{"formula": "AlTiN2", "sg": "R-3m", "xc": "MACE-MPA-0 (machine-learned potential)", "cell volume (hexagonal axes) [Å³]": 109.1, "number of formula units Z": 3}
{"formula": "MoRh2O6", "sg": "P4_2/mnm", "xc": "r²SCAN+rVV10", "cell volume (18 atoms) [Å³]": 191.3}
{"formula": "ZnZr2Sc", "sg": "I4/mmm", "xc": "r2SCAN meta-GGA", "cell volume [Å³]": 335.8, "number of formula units Z": 4}
{"formula": "NiPtBa2", "sg": "R3m", "xc": "GGA-PBEsol", "cell volume (hexagonal axes, Z = 3) [Å³]": 400.9, "volume per atom [Å³]": 33.41}
{"formula": "La4In5", "sg": "P63/mcm", "xc": "r2SCAN meta-GGA", "cell volume (Z = 2) [Å³]": 551.0, "volume per atom [Å³]": 30.61}
{"formula": "Sr2SnSe4", "sg": "Ama2", "xc": "r²SCAN+rVV10", "cell volume [Å³]": 843.1, "number of formula units Z": 4}
{"formula": "La2PTe", "sg": "P4/mmm", "xc": "GGA-PBEsol", "cell volume [Å³]": 118.8, "number of formula units Z": 1, "volume per atom [Å³]": 29.69}
{"formula": "Ba2PdCu", "sg": "P21/m", "xc": "r2SCAN meta-GGA", "cell volume [Å³]": 253.2, "number of atoms in the cell": 8}